- Sn2GeO6 (P21/c): r2SCAN meta-GGA volume 11.1 Å³/atom
- Sc2P3N7 (P-421m): r2SCAN meta-GGA (remark: signs depend on the cell's orientation) electro-optical coefficient r63 0.26 pm/V, electro-optical coefficient r41 -0.08 pm/V